formula	space group	method	result
LaCuTeS	R-3m	r2SCAN+rVV10	band centre from the valence band top (filled shells, Te 5s) -11.43 eV; electrons per atom (filled shells, Te 5p) 4.7; band centre from the valence band top (filled shells, Te 5p) -3.11 eV; electrons per atom (filled shells, S 3p) 4.6; band centre from the valence band top (filled shells, S 3p) -2.95 eV
CaIn2Te4	I422, No. 97	r2SCAN+rVV10	band centre from the valence band top (filled shells, Te 5p) -1.93 eV
MnFeAlS4	P4122	DFT-r2SCAN	band centre from the valence band top (filled shells, S 3p) -3.36 eV
CsCeAuTe3	Cmcm, No. 63	r2SCAN+rVV10	band centre from the valence band top (filled shells, Au 5d) -3.91 eV; electrons per atom (filled shells, Te 5s) 1.7; band centre from the valence band top (filled shells, Te 5s) -10.67 eV; electrons per atom (filled shells, Te 5p) 4.5; band centre from the valence band top (filled shells, Te 5p) -2.01 eV
RbCuZrSe2S	Cmcm, No. 63	DFT-r2SCAN	band centre from the valence band top (filled shells, Se 4p) -2.92 eV; electrons per atom (filled shells, S 3p) 4.9; band centre from the valence band top (filled shells, S 3p) -3.67 eV
CsBi2CuS4	Cmc21, No. 36	r2SCAN+rVV10	band centre from the valence band top (filled shells, Cu 3d) -1.70 eV; electrons per atom (filled shells, S 3p) 4.8; band centre from the valence band top (filled shells, S 3p) -3.02 eV
CaLaAgTeSe2	Cmcm, No. 63	r2SCAN+rVV10	band centre from the valence band top (filled shells, Te 5s) -10.71 eV; electrons per atom (filled shells, Te 5p) 4.9; band centre from the valence band top (filled shells, Te 5p) -2.11 eV; electrons per atom (filled shells, Se 4p) 4.9; band centre from the valence band top (filled shells, Se 4p) -2.28 eV
Tl2HgGeSe4	I-42m, No. 121	r2SCAN+rVV10	band centre from the valence band top (filled shells, Ge 4s) -9.73 eV; electrons per atom (filled shells, Ge 4p) 2.2; electrons per atom (filled shells, Se 4p) 4.5; band centre from the valence band top (filled shells, Se 4p) -2.49 eV
CrGeSe3	R-3, No. 148	r2SCAN+rVV10	band centre from the valence band top (filled shells, Se 4p) -2.54 eV
NaBaInTe3	P21/m, No. 11	r2SCAN+rVV10	band centre from the valence band top (filled shells, Te 5s) -10.10 eV; electrons per atom (filled shells, Te 5p) 4.9; band centre from the valence band top (filled shells, Te 5p) -1.48 eV
Rb2NaLuBr6	Fm-3m, No. 225	r2SCAN+rVV10	band centre from the valence band top (filled shells, Br 4p) -1.23 eV
Cs2Li2NpTe4	C2/m	r2SCAN+rVV10	band centre from the valence band top (filled shells, Te 5s) -9.79 eV; electrons per atom (filled shells, Te 5p) 4.8; band centre from the valence band top (filled shells, Te 5p) -1.23 eV
KThSb2Se6	P21/c, No. 14	r2SCAN+rVV10	band centre from the valence band top (filled shells, Sb 5s) -8.66 eV; electrons per atom (filled shells, Sb 5p) 2.5; electrons per atom (filled shells, Se 4p) 4.5; band centre from the valence band top (filled shells, Se 4p) -2.82 eV
KAc5Se8	I-4, No. 82	r2SCAN+rVV10	band centre from the valence band top (filled shells, Se 4p) -1.58 eV
Ag2CuTaS4	Pmn21, No. 31	DFT-r2SCAN	band centre from the valence band top (filled shells, S 3p) -3.51 eV
LiUI4Cl2	C2, No. 5	r2SCAN+rVV10	band centre from the valence band top (filled shells, Cl 3p) -3.12 eV